First-principles data

We ran r2SCAN on SnZnNa2Se4 (I-42m, no. 121) (I-42m order with 33% unlike pairs) and found that its energy relative to the I-42m order with 100% unlike pairs is 59.49 meV/atom.